DFT results

| compound | space group | case | functional | surface energy [J/m2] |
|---|---|---|---|---|
| AgHg2InSe4(001) slab | I-42m | terminated by half a layer of Hg, with 2 Se beneath | r2SCAN+rVV10 | 0.24 |
| ordered Cs0.75K0.25(30-31) slab | P63/mmc | - | r2SCAN+rVV10 | 0.10 |
| AgScCr2O8·2H2O(01-1) slab | P-1 | H-terminated, with half a layer of Ag and OH beneath | r²SCAN | 0.27 |
| AcGaN2(102) slab | P212121 | - | r²SCAN | 1.10 |
| HfCo6Ge6(10-11) slab | P6/mmm | terminated by 2 Ge, with 3 Co beneath | r²SCAN | 1.65 |
| YCuS2 | Pnma | (100) surface, ending in CuS over Y | r²SCAN | 0.64 |
| MgZrGa2(100) slab | P4/mmm | - | r²SCAN | 1.23 |
| CaPd5(10-13) slab | P6/mmm | - | r²SCAN | 1.49 |